formula & symmetry & method & result & experimental value \\
\hline
Sr2MgAsP & Cmc21 & r2SCAN+rVV10 and r2SCAN & frequency of the strongest Raman-active phonon 109 cm⁻¹; percent of the area under the Raman spectrum due to the strongest band 23; scattering efficiency per unit path length and solid angle of the strongest Raman peak 330 ×10⁻⁹ per cm per sr; total Raman scattering efficiency S 1400 ×10⁻⁹ per cm per sr; average electronic dielectric constant 7.16 & - \\
trigonal BiO$_6$SbTi & P312, No. 149 & r2SCAN & frequency of the strongest Raman-active phonon 666 cm⁻¹; percent of the area under the Raman spectrum due to the strongest band 32; scattering efficiency per unit path length and solid angle of the strongest Raman peak 480 ×10⁻⁹ per cm per sr; total Raman scattering efficiency S 1500 ×10⁻⁹ per cm per sr; average electronic dielectric constant 5.40 & - \\
AgZnVO4 & I-4 & r2SCAN & frequency of the strongest Raman-active phonon 851 cm⁻¹; percent of the area under the Raman spectrum due to the strongest band 41; scattering efficiency per unit path length and solid angle of the strongest Raman peak 980 ×10⁻⁹ per cm per sr; total Raman scattering efficiency S 2400 ×10⁻⁹ per cm per sr; average electronic dielectric constant 3.90 & - \\
monoclinic AgP$_3$Se$_6$ & C2, No. 5 & r2SCAN+rVV10 and r2SCAN & frequency of the strongest Raman-active phonon 209 cm⁻¹; percent of the area under the Raman spectrum due to the strongest band 20; scattering efficiency per unit path length and solid angle of the strongest Raman peak 13000 ×10⁻⁹ per cm per sr; total Raman scattering efficiency S 65000 ×10⁻⁹ per cm per sr; average electronic dielectric constant 10.08 & - \\
monoclinic Mg(H$_2$PO$_4$)$_2$·2H$_2$O & P2$_1$/c, No. 14 & r2SCAN+rVV10 and r2SCAN & frequency of the strongest Raman-active phonon 3045 cm⁻¹; percent of the area under the Raman spectrum due to the strongest band 18; scattering efficiency per unit path length and solid angle of the strongest Raman peak 53 ×10⁻⁹ per cm per sr; total Raman scattering efficiency S 290 ×10⁻⁹ per cm per sr; average electronic dielectric constant 2.38 & - \\
2H-tungsten diselenide & - & r2SCAN+rVV10 and r2SCAN & frequency of the strongest Raman-active phonon 255 cm⁻¹; percent of the area under the Raman spectrum due to the strongest band 73; scattering efficiency per unit path length and solid angle of the strongest Raman peak 2800 ×10⁻⁹ per cm per sr; total Raman scattering efficiency S 3900 ×10⁻⁹ per cm per sr; average electronic dielectric constant 11.73 & - \\
orthorhombic Ta$_2$O$_5$ (tantalum pentoxide) & Pmmn, No. 59 & r2SCAN & frequency of the strongest Raman-active phonon 51 cm⁻¹; percent of the area under the Raman spectrum due to the strongest band 34; scattering efficiency per unit path length and solid angle of the strongest Raman peak 2600 ×10⁻⁹ per cm per sr; total Raman scattering efficiency S 7600 ×10⁻⁹ per cm per sr; average electronic dielectric constant 4.71 & Ta2O5 (phase not stated): electronic permittivity 4.84 (refractive index squared) \\
hexagonal Ag$_5$Ba & P6/mmm, No. 191 & r2SCAN & frequency of the strongest Raman-active phonon 81 cm⁻¹ & - \\